Computed values

| Compound | Space group | Case | Theory | Result |
|---|---|---|---|---|
| monoclinic Cu2InSi | P21/m, monoclinic | - | DFT-r2SCAN | small-sphere absorption in water over the 400–700 nm range 11 μm²/μm³; small-sphere absorption in water over the 700–1350 nm range 3.6 μm²/μm³ |
| monoclinic Ca3Cu2Ga4 | C2/m, monoclinic | - | DFT-r2SCAN | C46 -5.6 GPa |
| tetragonal Hf2Ge | I4/mcm, tetragonal | at 600 K | DFT-r2SCAN | frequency at which the normalised accumulated lattice thermal conductivity reaches 50% 70 cm^-1; frequency at which the normalised accumulated lattice thermal conductivity reaches 90% 140 cm^-1 |
| K4PbNp3O12 | Im-3m | - | r2SCAN+U | calculated Eg^SOC 1.31 eV |
| cubic K4CaZn3F12 | Im-3m, cubic | - | DFT-HSE06 | calculated band-gap energy 6.85 eV |
| linnaeite (Co3S4) | - | - | DFT-r2SCAN | electric field gradient Vzz at S 0.84 ×10²¹ V/m²; quadrupole asymmetry parameter for sulfur 0.00; absolute value of the nuclear quadrupole coupling constant of sulfur 1.41 MHz; highest pure quadrupole resonance frequency of sulfur 0.706 MHz |
| KHIF | Cm | - | r2SCAN+rVV10 shifted to the HSE06 gap | long-wavelength refractive index 1.70; optical permittivity ε_opt 2.90; refractive index at 589 nm 1.74; optical birefringence (λ → ∞) 0.104; optical birefringence at 589 nm 0.112; Abbe number 31 |
| rhombohedral Sr2FeIr | R3m, rhombohedral | - | r2SCAN+rVV10 | Drude plasma energy ħΩ_p 1.87 eV; Fermi velocity vF (rms) 2.76 ×10⁵ m/s; electrical resistivity times electron MFP 42.3 ×10⁻¹⁶ Ω m²; smallest intraband plasma frequency 1.85 eV; largest principal plasma frequency 1.88 eV; resistivity–mean free path product along the best axis 41.8 ×10⁻¹⁶ Ω m² |